Simulation summary

MnInIBr4 [C2/m, no. 12] / r2SCAN+U+rVV10 / unit-cell volume 1012 Å³ / number of formula units Z 4
La4Pd4ZnSn3 [Pm, no. 6] / DFT (PBEsol) / unit-cell volume 275.2 Å³ / number of atoms in the cell 12
Rb2AgPS4 [Fddd] / r2SCAN+rVV10 / unit-cell volume 1802 Å³ / number of formula units Z 8
WGe2SiO8 [Immm, no. 71] / PET-MAD-S 1.6 (machine-learned potential) / unit-cell volume 227.6 Å³ / number of formula units Z 2
MgB2N2 [R-3m] / DFT (r2SCAN) / unit-cell volume (hexagonal axes, Z = 3) 108.3 Å³
BeGa2S4 [I-4] / DFT (PBEsol) / unit-cell volume 262.1 Å³ / number of formula units Z 2 / volume per atom 18.72 Å³
WMoPt2 [P4/mmm] / rMS-RPBEl / unit-cell volume (4 atoms) 60.24 Å³
Sr3ZrTi2O9 [Cmmm] / MACE-MPA-0 (machine-learned potential) / unit-cell volume (30 atoms) 393.0 Å³ / volume per atom 13.10 Å³
FeNi2Bi [P-1, no. 2] / r2SCAN+rVV10 / unit-cell volume (80 atoms) 1337 Å³
RbLaS2 [R-3m, no. 166] / DFT (PBEsol) / unit-cell volume (hexagonal axes) 356.8 Å³ / number of atoms in the cell 12
Li2Pt3B [P4332] / revPBE / unit-cell volume (24 atoms) 324.0 Å³
Sr2VMoO6 [Fmm2] / r2SCAN+U / unit-cell volume 978.4 Å³ / number of atoms in the cell 80